Q: What does DFT (PBEsol) give for monoclinic Ba3Sr2CaF6 (C2/m)?
A: The unit cell volume (Z = 2) is 643.2 Å³.

Task: estimate the DFT (r2SCAN) result for hexagonal SrNiCuSi (P6_3mc).
Answer: unit cell volume 151.3 Å³ and number of formula units Z 2

Task: estimate the PBE+D3(BJ) result for TaMoN2Br2 (P-6m2).
Answer: unit cell volume (Z = 1) 90.20 Å³

Q: What does DFT (r2SCAN) give for monoclinic In2GaAlP4 (Pm)?
A: The unit cell volume is 184.0 Å³, the number of formula units Z is 1 and the volume per atom is 23.00 Å³.